Computed values

| Crystal | Symmetry | Theory | Result |
|---|---|---|---|
| SnAu7 | #225 | hybrid DFT (HSE06) | cell volume V 582.5 Å³; number of formula units Z 4 |
| AuPtPdHf | #22 | hybrid DFT (HSE06) | unit cell volume (16 atoms) 265.0 Å³ |
| Al4N2PAs | #25 | DFT (LDA) | cell volume V (Z = 1) 119.0 Å³ |
| C18H14O2Se2 | #2 | rVV10 | cell volume V 382.7 Å³; number of formula units Z 1 |
| Ni4CoY | #65 | DFT-PBE | volume of the unit cell 164.2 Å³; number of atoms in the cell 12; volume per atom 13.68 Å³ |
| Mo13O33 | C2 | hybrid DFT (HSE06) | unit cell volume (92 atoms) 1200 Å³ |
| IrRuLaP2 | #119 | SCAN | conventional cell volume (10 atoms) 177.2 Å³ |
| PtK2 | Fm-3m | DFT-PBEsol | conventional cell volume 419.5 Å³; number of atoms in the cell 12; volume per atom 34.96 Å³ |
| Ni7Cu3 | C2/m | DFT-PBEsol | cell volume V (20 atoms) 212.7 Å³ |
| CNGS (CNGS) | - | DFT (r2SCAN) | unit cell volume 282.7 Å³; number of atoms in the cell 23; volume per atom 12.29 Å³ |
| Bi2AlGa | #115 | PET-OMat-S+D3(BJ) (machine-learned potential) | unit-cell volume 129.4 Å³; number of atoms in the cell 4 |
| CoIrZrSc | #216 | DFT-PBEsol | volume of the conventional unit cell 258.0 Å³; number of formula units Z 4; volume per atom 16.13 Å³ |
| ThGeTe4 | #36 | rev-vdW-DF2 | cell volume (24 atoms) 796.6 Å³; volume per atom 33.19 Å³ |
| AlGaN2 | #8 | DFT-PBEsol | conventional cell volume 261.9 Å³; number of formula units Z 6; volume per atom 10.91 Å³ |
| copper niobate | #23 | DFT (r2SCAN) | unit cell volume (36 atoms) 427.3 Å³ |
| Y3PtZn3Si2 | P-62m | DFT (r2SCAN) | cell volume 173.1 Å³; number of atoms in the cell 9 |
| tetracyanoethylene | #14 | DFT (LDA) | unit cell volume 261.9 Å³; number of formula units Z 2 |
| Mn17Fe12 | I-43m | DFT (r2SCAN) | unit cell volume (58 atoms) 761.5 Å³ |
| cubic cadmium selenide | #216 | DFT-PBEsol | unit cell volume (Z = 4) 225.9 Å³; volume per atom 28.23 Å³ |
| Ga2In5AlTe3Se5 | #6 | MACE-MPA-0+D3(BJ) (machine-learned potential) | unit-cell volume 479.9 Å³; number of formula units Z 1 |
| SnAg12Te7 | #148 | r2SCAN+rVV10 | unit cell volume (hexagonal axes) 1453 Å³; number of formula units Z 3 |
| Ir5Mo4Ge | #12 | DFT (r2SCAN) | volume of the unit cell (40 atoms) 590.4 Å³ |
| CdLiNaO2 | #12 | MACE-MPA-0+D3(BJ) (machine-learned potential) | unit cell volume (20 atoms) 260.4 Å³; volume per atom 13.02 Å³ |
| PtBaAs | #198 | DFT (r2SCAN) | unit cell volume (Z = 4) 309.2 Å³ |